Simulation summary

Al<sub>3</sub>As<sub>2</sub>P (space group I-4m2) by r²SCAN -> unit-cell volume (12 atoms) 264.4 Å³